Calculations on Y$_6$In$_2$O in Fm$\bar{3}$m with DFT-PBEsol yield a bulk modulus of 67 GPa.